compound & symmetry & functional & result \\
\hline
MnCd$_3$Te$_4$ & I$\bar{4}$2m, #121 & DFT-r2SCAN & volume of the conventional unit cell (Z = 2) 549.0 Å³ \\
Ga$_3$PAsBi & Imm2, #44 & r²SCAN+SOC & volume of the conventional unit cell (12 atoms) 295.8 Å³ \\
GaInNi$_2$Fe$_4$ & P$\bar{4}$m2, #115 & MACE-MPA-0 (machine-learned potential) & volume of the conventional unit cell 103.9 Å³; number of atoms in the cell 8 \\
CdIn$_2$Zr$_5$ & I4/mmm, #139 & DFT-PBEsol & volume of the conventional unit cell (16 atoms) 341.0 Å³ \\
Zn$_5$Y$_4$Ca & P4/mmm, #123 & DFT-r2SCAN & volume of the conventional unit cell 229.7 Å³; number of formula units Z 1; volume per atom 22.97 Å³ \\
half-Heusler PdErSb & - & DFT-HSE06 & volume of the conventional unit cell (12 atoms) 278.7 Å³; volume per atom 23.23 Å³ \\
Si6C3SnGe2 & Fmm2 & DFT-HSE06 & volume of the conventional unit cell (Z = 4) 814.5 Å³; volume per atom 16.97 Å³ \\
tetragonal rutile VO$_2$ & - & DFT-PBEsol & volume of the conventional unit cell (6 atoms) 57.84 Å³; volume per atom 9.641 Å³ \\
GeSi5C5Sn & Pmm2 & DFT-r2SCAN & volume of the conventional unit cell 150.9 Å³; number of atoms in the cell 12 \\
Cu$_2$CaS$_2$ & I4/mmm, #139 & DFT-PBEsol & volume of the conventional unit cell (10 atoms) 161.3 Å³; volume per atom 16.13 Å³ \\
Ga$_3$NPAs & P3m1, #156 & SevenNet-l3i5 (machine-learned potential) & volume of the conventional unit cell 222.8 Å³; number of atoms in the cell 12 \\
YPO2S & P3m1 & DFT-HSE06 & volume of the conventional unit cell 79.56 Å³; number of formula units Z 1 \\
HfZrW2Se2Te6 & Pm & rev-vdW-DF2 & volume of the conventional unit cell (12 atoms) 307.5 Å³; volume per atom 25.62 Å³ \\
LiKSO$_4$ & F$\bar{4}$3m, #216 & vdW-DF2 & volume of the conventional unit cell (Z = 4) 461.1 Å³ \\
Zn2SnSe4 & I-4 & DFT (LDA) & volume of the conventional unit cell 335.5 Å³; number of formula units Z 2; volume per atom 23.97 Å³ \\
ZrHf$_3$Sr$_2$Ba$_2$O$_{12}$ & P4mm, #99 & DFT-PBEsol & volume of the conventional unit cell 283.7 Å³; number of formula units Z 1 \\